Simulation summary

| crystal | symmetry | method | result | measured |
|---|---|---|---|---|
| monoclinic FePO₄ | - | HSE06 | optical permittivity ε_opt 3.08; index of refraction 1.75; birefringence magnitude 0.034; reflectance R (hν < E_g) 0.075; electronic part of the polarisability (α_el) 8.13 Å³ per formula unit | FePO4 (heterosite, Pnma): refractive index 1.86 (at 589 nm, least principal value, natural mineral, may contain Mn) |
| tetragonal ZrTaMn₂ | P4/mmm, tetragonal | r2SCAN | D(E_F) 0.56 per eV per atom | - |
| monoclinic NdSBr | P2₁/c, monoclinic | r2SCAN+rVV10 | 5d-projected electron count per Nd site in the occupied bands 1.7; 3p-projected electron count per S site in the occupied bands 4.7; centroid of the occupied S 3p PDOS (E_VBM = 0) -1.50 eV; 4p-projected electron count per Br site in the occupied bands 5.4; centroid of the occupied Br 4p PDOS (E_VBM = 0) -2.36 eV | - |
| orthorhombic FrRbTe₂ | Pnma, orthorhombic | r2SCAN+rVV10 | 4p-projected electron count per Rb site in the occupied bands 6.0; centroid of the occupied Rb 4p PDOS (E_VBM = 0) -11.19 eV; 5s-projected electron count per Te site in the occupied bands 1.8; centroid of the occupied Te 5s PDOS (E_VBM = 0) -10.14 eV; 5p-projected electron count per Te site in the occupied bands 4.8; centroid of the occupied Te 5p PDOS (E_VBM = 0) -1.44 eV | - |